DFT results

LiCrV(PO4)2(OH)2 [P1] was studied in r2SCAN+U, where its energy above hull equals 6 meV/atom and its density equals 3.21 g/cm³.

P63/mmc Co(10-11) on Imma MgB7(011) was studied in r2SCAN+rVV10 (remark: this method failed a lab check: work of separation), where its work of separation equals 4.03 J/m².

Cs$_{3}$PuF$_{7}$ [Cm] was studied in r²SCAN, where its net magnetic moment equals 0.36 μB/atom.

Within GGA-PBEsol, La$_{2}$Ag$_{4}$ZnIn$_{3}$ [Amm2] ([100], [010] shear strain component = +2.25%) (remark: without LO-TO splitting) is found to have a highest zone-center phonon frequency of 229 cm-1.

CaBi$_{2}$TcO$_{6}$ [P2$_{1}$/c] was studied in r²SCAN, where its electron density of states mass equals 4.2 m_e, its effective density of conduction states at 300 K equals 2.1e+20 per cm³, its distance to the next conduction band of its spin equals 0.21 eV, its hole mass equals 2.2 m_e, its hole density of states mass equals 2.3 m_e and its effective density of valence states at 300 K equals 9e+19 per cm³.

RbY(SeO$_{3}$)Cl$_{2}$ [P$\bar{1}$] was studied in r²SCAN, where its field gradient Vzz (Se) equals -35.7 ×10²¹ V/m² and its field gradient's asymmetry (Se) equals 0.14.

CaHgF$_{5}$ [C2/c] was studied in r²SCAN, where its volume equals 17.1 Å³/atom.

TaTiSi [P$\bar{6}$2m] was studied in mBEEF, where its formation energy equals -0.56 eV/atom.

Within r²SCAN, V5Ru4Rh [P4/mmm] is found to have a calculated band gap of 0.00 eV.

Within r2SCAN+U, K3ZnMn2F9 [P-3m1] is found to have an electrons per atom (filled shells, K 3p) of 6.0, a band centre from the valence band top (filled shells, K 3p) of -12.54 eV, an electrons per atom (filled shells, Zn 3d) of 10, a band centre from the valence band top (filled shells, Zn 3d) of -4.56 eV, an electrons per atom (filled shells, Mn 3d) of 5.1 and a band centre from the valence band top (filled shells, Mn 3d) of -1.68 eV.

Within r2SCAN+U, YFeCrO5 [P21/c] is found to have a mean electron effective mass of 3.20 m_e.

Within r2SCAN with spin–orbit coupling, electrons in BaLaAgSe3 [Cmcm] is found to have a highest power factor over relaxation time (300 K) of 4.1 ×10¹⁰ W/(m K² s), a highest power factor over relaxation time (600 K) of 12 ×10¹⁰ W/(m K² s) and a highest power factor over relaxation time (900 K) of 20 ×10¹⁰ W/(m K² s).

Within r²SCAN, Y$_{3}$NiIn$_{3}$Si$_{2}$ [P$\bar{6}$2m] is found to have a permittivity at 633 nm (ε1) of 9.8 and a permittivity at 633 nm (ε2) of 19.

Within r2SCAN+rVV10, Mo$_{2}$GaC(0001) on top of TlBiTe$_{2}$(0001) is found to have a shortest distance across of 2.70 Å and an interface dipole of 1.40 eV.

Within r2SCAN+rVV10, C2/m TaSb2(10-1) on Pnma SrIn2O4(100) (remark: this method failed a lab check: work of separation) is found to have a work of separation of 1.16 J/m².

Within r²SCAN, smithsonite (ZnCO3) [R-3c] (-2% biaxial strain in the (11-20) plane) is found to have a lattice constant a of 4.600 Å, a lattice constant c of 14.66 Å, a density of 4.570 g/cm³, a mean distance to the nearest neighbour of 1.437 Å, a shortest distance from C to its first shell of neighbours of 1.283 Å and a longest distance from C to its first shell of neighbours of 1.283 Å. Experimentally, unstrained ZnCO3 (calcite type, R-3c) has a = 4.652, c = 15.025 Å. Experimentally, unstrained ZnCO3 (trigonal, R-3c) has a density of 4398 kg/m³ (298 K).